With DFT (r2SCAN), we obtain for Cr$_{2}$ScAgO$_{8}$ (#119) a m$_{n}$* parallel to the (001) plane of 1.4 m_0 and an effective electron mass in the c direction of 1.6 m_0.
Calculations on Ga$_{4}$InP$_{2}$As$_{3}$(100) surface (#119) (4.0 Å film) with hybrid DFT (HSE06) yield an E$_{surf}$ of 0.54 J/m2.
Calculations on Pt$_{2}$YLa (#38) with DFT (r2SCAN) yield an interband part of Im ε(ω) at a photon energy of 3 eV of 14 and an interband part of Im ε(ω) at a photon energy of 5 eV of 8.9.
Calculations on Ir$_{7}$Zr (#225) (+2% uniaxial strain along [110]) with GFN1-xTB (tight binding) yield a strain energy E$_{s}$ of 4.939 meV atom⁻¹ and a uniaxial stress (tension positive) of 4.374 GPa.
With DFT (r2SCAN), we obtain for ScCr2AlS6 (R3) a cell parameter a of 6.133 Å and a c-axis length of 16.69 Å.
With r2SCAN+D4, we obtain for CAsOF$_{7}$ (#8) a total magnetic moment per atom of 0.00 μ_B/atom.
With r2SCAN+rVV10, we obtain for Sn$_{5}$Rb$_{6}$I$_{6}$F$_{10}$ (#12) a constant-volume specific heat (Cv, 298 K) of 0.309 J/g·K.
With r2SCAN+U+rVV10, we obtain for ZrMnCl$_{4}$ (#156) a calculated E$_{g}$^dir of 1.35 eV.
Calculations on Al$_{2}$GaTe$_{3}$ (#12) with r2SCAN+rVV10 shifted to the HSE06 gap yield a long-wavelength index of refraction of 2.81, an electronic part of the relative permittivity (ε$_{el}$) of 7.87, a refractive index at a wavelength of 589 nm of 3.17, a long-wavelength Δn of 0.134, a birefringence Δn at 589 nm of 0.276 and a threshold energy for direct absorption of 1 per micrometer of 2.22 eV.
Calculations on Ba2TiSnO6 (Fm-3m) (at 300 K) with DFT (r2SCAN) yield a κ$_{lat}$ of 8.2 W/(m·K), a lattice thermal conductivity without isotope scattering of 8.3 W/(m·K), a lattice thermal conductivity at a grain size of 100 nm of 5.4 W/(m·K), a lattice thermal diffusivity of 3.2 mm²/s, a volumetric specific heat at constant volume of 2.53 MJ/(m³ K) and an anharmonic phonon linewidth as a percentage of phonon frequency (weighted by heat capacity) of 2.1.
With hybrid DFT (HSE06), we obtain for Sc2NiAs (Amm2) a volume per atom of 17.7 Å^3/atom.
With DFT (r2SCAN), we obtain for PtNiY (#189) a DOS(E$_{F}$) (with SOC) of 0.51 per eV per atom and a cohesive energy with SOC of 5.39 eV per atom.